BaMnGeS4 (Fdd2) by r²SCAN+rVV10 → electron effective mass for density of states calculations 1.5 mₑ, effective density of states for electrons at room temperature 4.8e+19 cm⁻³, spacing of the two lowest conduction bands in the spin channel of the CBM 0.15 eV, effective mass (holes) 11 mₑ, m$_{dh}$* 7.0 mₑ, valence-band effective DOS at room temperature 4.7e+20 cm⁻³
C$_{6}$H$_{6}$Br$_{2}$Cl$_{2}$CuN$_{4}$ (P2$_{1}$/c, no. 14) by r²SCAN+rVV10 → electron effective mass for density of states calculations 5.3 mₑ, effective density of states for electrons at room temperature 3e+20 cm⁻³, spacing of the two lowest conduction bands in the spin channel of the CBM 0.00 eV, separation between the spin-up and spin-down conduction band minima 2.76 eV, effective mass (holes) 3.3 mₑ, m$_{dh}$* 4.1 mₑ
WRb$_{3}$I$_{2}$F$_{6}$ (C2/m, no. 12) by r²SCAN+U → electron effective mass for density of states calculations 13 mₑ, effective density of states for electrons at room temperature 1.2e+21 cm⁻³, spacing of the two lowest conduction bands in the spin channel of the CBM 0.00 eV, separation between the spin-up and spin-down conduction band minima 0.48 eV, effective mass (holes) 3.4 mₑ, m$_{dh}$* 4.0 mₑ
CuSrH$_{2}$F$_{8}$ (P$\bar{1}$, no. 2) by DFT (r2SCAN) → electron effective mass for density of states calculations 17 mₑ, effective density of states for electrons at room temperature 1.7e+21 cm⁻³, spacing of the two lowest conduction bands in the spin channel of the CBM 0.54 eV, m$_{dh}$* 22 mₑ, valence-band effective DOS at room temperature 2.6e+21 cm⁻³, energy separation to the next valence band of the same spin 0.52 eV
NiAu$_{2}$(CN)$_{8}$·8H$_{2}$O (P$\bar{1}$, no. 2) by r²SCAN+rVV10 → electron effective mass for density of states calculations 1.5 mₑ, effective density of states for electrons at room temperature 4.5e+19 cm⁻³, spacing of the two lowest conduction bands in the spin channel of the CBM 0.21 eV, separation between the spin-up and spin-down conduction band minima 0.12 eV, m$_{dh}$* 12 mₑ, valence-band effective DOS at room temperature 1e+21 cm⁻³
FeTeS (Pmn21) by DFT (r2SCAN) → electron effective mass for density of states calculations 0.89 mₑ, effective density of states for electrons at room temperature 2.1e+19 cm⁻³, energy distance from the lowest conduction band to the next 0.36 eV, effective mass (holes) 0.81 mₑ, m$_{dh}$* 1.2 mₑ, valence-band effective DOS at room temperature 3.5e+19 cm⁻³
ZnP$_{4}$ (zinc tetraphosphide) (P2$_{1}$/c, no. 14) by DFT (r2SCAN) → electron effective mass for density of states calculations 0.70 mₑ, effective density of states for electrons at room temperature 1.5e+19 cm⁻³, energy distance from the lowest conduction band to the next 0.54 eV, effective mass (holes) 0.24 mₑ, m$_{dh}$* 0.28 mₑ, valence-band effective DOS at room temperature 3.6e+18 cm⁻³
KSbTeO$_{6}$ (P312, no. 149) by DFT (r2SCAN) → electron effective mass for density of states calculations 0.55 mₑ, effective density of states for electrons at room temperature 1e+19 cm⁻³, energy distance from the lowest conduction band to the next 2.71 eV, effective mass (holes) 9.9 mₑ, m$_{dh}$* 14 mₑ, valence-band effective DOS at room temperature 1.4e+21 cm⁻³
Cs$_{2}$Ti$_{2}$O$_{5}$ (cesium dititanate) (C2/m, no. 12) by DFT (r2SCAN) → electron effective mass for density of states calculations 6.6 mₑ, effective density of states for electrons at room temperature 4.3e+20 cm⁻³, energy distance from the lowest conduction band to the next 0.92 eV, effective mass (holes) 8.4 mₑ, m$_{dh}$* 17 mₑ, valence-band effective DOS at room temperature 1.7e+21 cm⁻³
Sc11Sb3O24 (P1) by DFT (r2SCAN) → electron effective mass for density of states calculations 1.3 mₑ, effective density of states for electrons at room temperature 3.6e+19 cm⁻³, energy distance from the lowest conduction band to the next 0.94 eV, effective mass (holes) 4.7 mₑ, m$_{dh}$* 8.7 mₑ, valence-band effective DOS at room temperature 6.4e+20 cm⁻³
Ac$_{2}$CeCaP$_{4}$ (P2/m, no. 10) by r²SCAN+rVV10 → electron effective mass for density of states calculations 0.59 mₑ, effective density of states for electrons at room temperature 1.1e+19 cm⁻³, energy distance from the lowest conduction band to the next 0.15 eV, effective mass (holes) 0.73 mₑ, m$_{dh}$* 1.1 mₑ, valence-band effective DOS at room temperature 3.1e+19 cm⁻³
Na2TlAlF6 (R3) by DFT (r2SCAN) → electron effective mass for density of states calculations 0.90 mₑ, effective density of states for electrons at room temperature 2.2e+19 cm⁻³, energy distance from the lowest conduction band to the next 2.14 eV, effective mass (holes) 9.0 mₑ, m$_{dh}$* 27 mₑ, valence-band effective DOS at room temperature 3.5e+21 cm⁻³
NaTlS$_{2}$O$_{8}$ (C2/m, no. 12) by DFT (r2SCAN) → electron effective mass for density of states calculations 2.0 mₑ, effective density of states for electrons at room temperature 7.2e+19 cm⁻³, energy distance from the lowest conduction band to the next 4.63 eV, effective mass (holes) 2.7 mₑ, m$_{dh}$* 2.8 mₑ, valence-band effective DOS at room temperature 1.2e+20 cm⁻³
In$_{4}$BiAgS$_{8}$ (R3m, no. 160) by DFT (r2SCAN) → electron effective mass for density of states calculations 0.24 mₑ, effective density of states for electrons at room temperature 2.9e+18 cm⁻³, energy distance from the lowest conduction band to the next 1.09 eV, effective mass (holes) 1.4 mₑ, m$_{dh}$* 6.2 mₑ, valence-band effective DOS at room temperature 3.9e+20 cm⁻³
Mn$_{2}$CaSrO$_{6}$ (Pmc2$_{1}$, no. 26) by r²SCAN+U → electron effective mass for density of states calculations 3.2 mₑ, effective density of states for electrons at room temperature 1.5e+20 cm⁻³, spacing of the two lowest conduction bands in the spin channel of the CBM 0.00 eV, effective mass (holes) 2.9 mₑ, m$_{dh}$* 5.6 mₑ, valence-band effective DOS at room temperature 3.4e+20 cm⁻³
CuMgO2 (Cmme) by DFT (r2SCAN) → electron effective mass for density of states calculations 2.4 mₑ, effective density of states for electrons at room temperature 9.4e+19 cm⁻³, spacing of the two lowest conduction bands in the spin channel of the CBM 0.00 eV, effective mass (holes) 1.2 mₑ, m$_{dh}$* 1.8 mₑ, valence-band effective DOS at room temperature 6.3e+19 cm⁻³
Cs2RbPbBr5 (Immm) by r²SCAN+rVV10 → electron effective mass for density of states calculations 1.9 mₑ, effective density of states for electrons at room temperature 6.5e+19 cm⁻³, energy distance from the lowest conduction band to the next 0.72 eV, effective mass (holes) 0.57 mₑ, m$_{dh}$* 2.0 mₑ, valence-band effective DOS at room temperature 7.1e+19 cm⁻³
PtFrIO$_{6}$ (P312, no. 149) by DFT (r2SCAN) → electron effective mass for density of states calculations 2.9 mₑ, effective density of states for electrons at room temperature 1.2e+20 cm⁻³, energy distance from the lowest conduction band to the next 0.66 eV, effective mass (holes) 13 mₑ, m$_{dh}$* 23 mₑ, valence-band effective DOS at room temperature 2.8e+21 cm⁻³
Co$_{2}$BiCsBr$_{8}$ (R$\bar{3}$, no. 148) by r²SCAN+U+rVV10 → electron effective mass for density of states calculations 14 mₑ, effective density of states for electrons at room temperature 1.3e+21 cm⁻³, spacing of the two lowest conduction bands in the spin channel of the CBM 0.18 eV, effective mass (holes) 6.8 mₑ, m$_{dh}$* 9.6 mₑ, valence-band effective DOS at room temperature 7.4e+20 cm⁻³
Bi$_{2}$Rb$_{5}$Cs (P3m1, no. 156) by r²SCAN+rVV10 → electron effective mass for density of states calculations 0.12 mₑ, effective density of states for electrons at room temperature 1e+18 cm⁻³, energy distance from the lowest conduction band to the next 2.01 eV, effective mass (holes) 2.7 mₑ, m$_{dh}$* 6.0 mₑ, valence-band effective DOS at room temperature 3.7e+20 cm⁻³
SnPb$_{2}$Cl$_{6}$ (P4$_{2}$/mnm, no. 136) by r²SCAN+rVV10 → electron effective mass for density of states calculations 1.1 mₑ, effective density of states for electrons at room temperature 2.9e+19 cm⁻³, energy distance from the lowest conduction band to the next 0.00 eV, effective mass (holes) 2.0 mₑ, m$_{dh}$* 2.3 mₑ, valence-band effective DOS at room temperature 8.6e+19 cm⁻³
Gd2CBr2 (P-3m1) by r²SCAN+rVV10 → electron effective mass for density of states calculations 0.84 mₑ, effective density of states for electrons at room temperature 1.9e+19 cm⁻³, spacing of the two lowest conduction bands in the spin channel of the CBM 3.54 eV, separation between the spin-up and spin-down conduction band minima 0.73 eV, effective mass (holes) 1.3 mₑ, m$_{dh}$* 2.5 mₑ
PrSc₃S₆ (P2₁/m) by DFT (r2SCAN) → electron effective mass for density of states calculations 0.90 mₑ, effective density of states for electrons at room temperature 2.1e+19 cm⁻³, energy distance from the lowest conduction band to the next 0.58 eV, effective mass (holes) 0.66 mₑ, m$_{dh}$* 0.81 mₑ, valence-band effective DOS at room temperature 1.8e+19 cm⁻³
RbMgN$_{2}$H$_{3}$ (Pnma, no. 62) by r²SCAN+rVV10 → electron effective mass for density of states calculations 0.38 mₑ, effective density of states for electrons at room temperature 5.8e+18 cm⁻³, energy distance from the lowest conduction band to the next 1.48 eV, effective mass (holes) 2.0 mₑ, m$_{dh}$* 7.3 mₑ, valence-band effective DOS at room temperature 4.9e+20 cm⁻³
MgSr$_{2}$BaSe$_{4}$ (Cmcm, no. 63) by r²SCAN+rVV10 → electron effective mass for density of states calculations 0.47 mₑ, effective density of states for electrons at room temperature 8.2e+18 cm⁻³, energy distance from the lowest conduction band to the next 0.23 eV, effective mass (holes) 1.1 mₑ, m$_{dh}$* 1.2 mₑ, valence-band effective DOS at room temperature 3.2e+19 cm⁻³
Na$_{3}$PuO$_{6}$ (P2$_{1}$/c, no. 14) by DFT (r2SCAN) → electron effective mass for density of states calculations 9.2 mₑ, effective density of states for electrons at room temperature 6.9e+20 cm⁻³, spacing of the two lowest conduction bands in the spin channel of the CBM 0.00 eV, effective mass (holes) 3.4 mₑ, m$_{dh}$* 4.4 mₑ, valence-band effective DOS at room temperature 2.3e+20 cm⁻³
InCu$_{2}$YBa$_{2}$O$_{7}$ (P4/mmm, no. 123) by DFT (r2SCAN) → electron effective mass for density of states calculations 2.7 mₑ, effective density of states for electrons at room temperature 1.1e+20 cm⁻³, spacing of the two lowest conduction bands in the spin channel of the CBM 0.00 eV, effective mass (holes) 0.53 mₑ, m$_{dh}$* 2.9 mₑ, valence-band effective DOS at room temperature 1.2e+20 cm⁻³
SrAg$_{2}$Rb$_{2}$Br$_{6}$ (C2/m, no. 12) by r²SCAN+rVV10 → electron effective mass for density of states calculations 0.40 mₑ, effective density of states for electrons at room temperature 6.4e+18 cm⁻³, energy distance from the lowest conduction band to the next 1.61 eV, effective mass (holes) 1.4 mₑ, m$_{dh}$* 1.8 mₑ, valence-band effective DOS at room temperature 6e+19 cm⁻³
Sm3AuO6 (P-1) by DFT (r2SCAN) → electron effective mass for density of states calculations 3.3 mₑ, effective density of states for electrons at room temperature 1.5e+20 cm⁻³, energy distance from the lowest conduction band to the next 2.81 eV, effective mass (holes) 2.1 mₑ, m$_{dh}$* 3.2 mₑ, valence-band effective DOS at room temperature 1.4e+20 cm⁻³
LiInS$_{2}$ (lithium thioindate) (Pna2$_{1}$, no. 33) by DFT (r2SCAN) → electron effective mass for density of states calculations 0.34 mₑ, effective density of states for electrons at room temperature 5e+18 cm⁻³, energy distance from the lowest conduction band to the next 0.76 eV, effective mass (holes) 1.6 mₑ, m$_{dh}$* 2.4 mₑ, valence-band effective DOS at room temperature 9.6e+19 cm⁻³
double perovskite LuNaCs$_{2}$Cl$_{6}$ by r²SCAN+rVV10 → electron effective mass for density of states calculations 3.2 mₑ, effective density of states for electrons at room temperature 1.5e+20 cm⁻³, energy distance from the lowest conduction band to the next 0.00 eV, effective mass (holes) 2.4 mₑ, m$_{dh}$* 8.8 mₑ, valence-band effective DOS at room temperature 6.6e+20 cm⁻³
NbRhSn (F-43m) by DFT (r2SCAN) → electron effective mass for density of states calculations 0.64 mₑ, effective density of states for electrons at room temperature 1.3e+19 cm⁻³, energy distance from the lowest conduction band to the next 0.43 eV, effective mass (holes) 0.49 mₑ, m$_{dh}$* 2.0 mₑ, valence-band effective DOS at room temperature 7.1e+19 cm⁻³